DFT results

Q: What does LDA give for MgPdBi [F-43m]?
A: The formation energy is -0.50 eV/atom.